compound & space group & case & theory & result \\
\hline
Ga0.631Al0.369P & F-43m & random alloy & r2SCAN & mixing energy 2.7 meV/atom; interaction parameter Ω 0.023 eV per shared site; calculated density 3.46 g/cm^3; (V − V_Vegard)/V_Vegard 0.0 % \\
Cu4Zn3 & R-3 & - & r2SCAN & N(EF) 0.25 per eV per atom \\